{"formula": "keatite (SiO2)", "sg": "P43212", "case": "V on Si's site", "xc": "the study of a defect (r2SCAN, along one configuration coordinate)", "full width at half maximum of the defect emission at 300 K [eV]": 0.87, "defect Huang-Rhys factor S": 9.8}
{"formula": "Cu3PSe2S2", "sg": "Pmn21", "case": "B on P's site", "xc": "the study of a defect (r2SCAN, along one configuration coordinate)", "full width at half maximum of the defect emission at 300 K [eV]": 0.10}
{"formula": "HgMg2Se3", "sg": "#9", "case": "Li dopant on a Hg site", "xc": "the study of a defect (r2SCAN+rVV10, along one configuration coordinate)", "full width at half maximum of the defect emission at 300 K [eV]": 0.48, "defect Huang-Rhys factor S": 29.4}
{"formula": "Sr2PI", "sg": "#166", "case": "Na dopant on a Sr site", "xc": "the study of a defect (r2SCAN, along one configuration coordinate)", "full width at half maximum of the defect emission at 300 K [eV]": 0.32, "defect Huang-Rhys factor S": 16.3}